Simulation summary

1. Co3ReO6 (P-1): r2SCAN+U unit-cell volume (20 atoms) 220.4 Å³
2. orthorhombic LiFeF4 (Cmmm): DFT (PBE) (remark: not the ground state) volume of the unit cell 137.1 Å³, number of atoms in the cell 12